Simulation summary

| Crystal | Space group | Theory | Shortest distance from O to its first shell of neighbours [Å] | Longest distance from O to its first shell of neighbours [Å] |
|---|---|---|---|---|
| SrCaTeO₅ | #8 | DFT (PBEsol) | 1.894 | 2.051 |